Calculated properties

compound; space group; method; result
HgZn3S4; P3m1; Stillinger-Weber (force field); "volume of the conventional unit cell 168.4 Å³; number of formula units Z 1"
shandite-type In2Ni3S2; -; r2SCAN; "unit cell volume (hexagonal axes) 337.5 Å³; number of atoms in the cell 21"
Zn2AgLa; F-43m; MS2; cell volume V (Z = 4) 326.7 Å³
PbVO2; R-3m; SevenNet-l3i5 (machine-learned potential); "cell volume V (hexagonal axes) 186.5 Å³; number of atoms in the cell 12"
MoNb2Hf; Immm; r2SCAN; "unit cell volume 145.9 Å³; number of atoms in the cell 8; volume per atom 18.24 Å³"
MnTi3Mo2; R-3m; PBEsol; unit-cell volume (hexagonal axes, 18 atoms) 266.1 Å³
GaInP2; C2/m; PET-OMAD-S (machine-learned potential); "unit-cell volume (8 atoms) 146.8 Å³; volume per atom 18.35 Å³"
GaHg2CuSe3S; P1; r2SCAN; unit cell volume (Z = 1) 195.9 Å³
Zn2AuNa; Fm-3m; r2SCAN; conventional cell volume (Z = 4) 262.4 Å³
BaTaO3; Pm-3m; r2SCAN+rVV10; volume of the unit cell (5 atoms) 67.95 Å³
In2NP; P3m1; LDA; "unit-cell volume 79.71 Å³; number of atoms in the cell 4; volume per atom 19.93 Å³"
Hf2SrBaN4; P21/m; r2SCAN; "volume of the conventional unit cell 276.0 Å³; number of formula units Z 2"
Be2HgTe3; Cmc21; r2SCAN+rVV10; volume of the unit cell (Z = 4) 618.0 Å³
Zn4Ag4ScYSr2; C2/m; PBEsol; unit cell volume (24 atoms) 528.8 Å³
InScYN3; Imm2; PBEsol; "volume of the unit cell 152.6 Å³; number of atoms in the cell 12"
TaWMo3Cu; R3m; LDA; unit cell volume (hexagonal axes, 18 atoms) 272.5 Å³